Calculated properties

Compound, Space group, System, Theory, Remark, Result, observed
AuNi4, R-3m, under 4 GPa, PBEsol+DMFT, -, electronic heat capacity coefficient γ 123.40 mJ/(mol K²), -
Rh2Mn2Ba2As3P, C2, -, PBEsol+DMFT, -, electronic heat capacity coefficient γ 28.04 mJ/(mol K²), -
MnP-type tungsten phosphide (WP), Pnma, -, DFT-r2SCAN, -, energy above hull 34 meV/atom; cohesive energy 6.07 eV/atom; states at Fermi level 0.37 per eV per atom; unenhanced Sommerfeld coefficient 1.74 mJ/(mol K²); density 12.27 g/cm³; formation energy with spin-orbit coupling -0.370 eV/atom, "density 12.06 g/cm³ (MnP type, direct density measurement)"
CoIrSc2, P4/mmm, -, PBEsol+DMFT, -, electronic heat capacity coefficient γ 5.792 mJ/(mol K²), -
Ga6InMg6, Immm, -, DFT-r2SCAN, -, energy above hull 103 meV/atom; cohesive energy 2.35 eV/atom; states at Fermi level 0.39 per eV per atom; unenhanced Sommerfeld coefficient 12.1 mJ/(mol K²); density 4.35 g/cm³, -
Ba2YCu3O7, Pmmm, -, DFT-r2SCAN, -, energy above hull 9 meV/atom; cohesive energy 5.12 eV/atom; states at Fermi level 0.19 per eV per atom; unenhanced Sommerfeld coefficient 6.0 mJ/(mol K²); density 6.43 g/cm³, "Sommerfeld coefficient 21 mJ/(mol K²) (ceramic, normal state, from electronic specific heat above Tc up to 300 K, differential calorimetry), density 6370 kg/m³ (polycrystal, 298 K)"
Au9AgMn2, P4/mmm, -, DFT-r2SCAN, -, energy above hull 26 meV/atom; cohesive energy 3.50 eV/atom; states at Fermi level 0.35 per eV per atom; unenhanced Sommerfeld coefficient 10.0 mJ/(mol K²); density 16.03 g/cm³; formation energy with spin-orbit coupling -0.161 eV/atom, -
GaPtPdTi, I-4m2, -, DFT-r2SCAN, -, energy above hull 42 meV/atom; cohesive energy 5.12 eV/atom; states at Fermi level 0.31 per eV per atom; unenhanced Sommerfeld coefficient 2.92 mJ/(mol K²); density 11.66 g/cm³; formation energy with spin-orbit coupling -0.782 eV/atom, -
PdCu2Au9, P4/mmm, -, DFT-r2SCAN, -, energy above hull 12 meV/atom; cohesive energy 3.60 eV/atom; states at Fermi level 0.25 per eV per atom; unenhanced Sommerfeld coefficient 7.1 mJ/(mol K²); density 16.96 g/cm³; formation energy with spin-orbit coupling -0.054 eV/atom, -
Cu3Pd4Cr2, C2/m, -, DFT-r2SCAN, -, energy above hull 20 meV/atom; cohesive energy 4.01 eV/atom; states at Fermi level 0.45 per eV per atom; unenhanced Sommerfeld coefficient 9.54 mJ/(mol K²); density 9.67 g/cm³, -
RuCa2Si2, C2/m, -, DFT-r2SCAN, -, energy above hull 56 meV/atom; cohesive energy 4.58 eV/atom; states at Fermi level 0.46 per eV per atom; unenhanced Sommerfeld coefficient 5.45 mJ/(mol K²); density 3.80 g/cm³, -
AuPt2PdSc4, R-3m, -, DFT-r2SCAN, -, energy above hull 8 meV/atom; cohesive energy 5.48 eV/atom; states at Fermi level 0.55 per eV per atom; unenhanced Sommerfeld coefficient 10.24 mJ/(mol K²); density 9.98 g/cm³; formation energy with spin-orbit coupling -1.097 eV/atom, -
Zn5Rh4Ge, C2/m, -, DFT-r2SCAN, -, energy above hull 64 meV/atom; cohesive energy 3.73 eV/atom; states at Fermi level 0.27 per eV per atom; unenhanced Sommerfeld coefficient 6.4 mJ/(mol K²); density 9.90 g/cm³, -
amorphous CoTi, -, -, DFT-r2SCAN, a learned potential made the glass, vibrational entropy at 300 K 3.68 k_B per atom; zero-point energy 35.0 meV/atom, -
pyroxene ZnCaGe2O6, -, -, DFT-r2SCAN, -, vibrational entropy (50 K) 10 J/(mol K); vibrational entropy (100 K) 46 J/(mol K); vibrational entropy (200 K) 126 J/(mol K); vibrational entropy (298 K) 194 J/(mol K); vibrational entropy (600 K) 341 J/(mol K); vibrational entropy (1000 K) 461 J/(mol K), -
CuAl2-type NiTa2, -, -, DFT-r2SCAN, -, entropy at 298.15 K 105.30 J/(mol K), -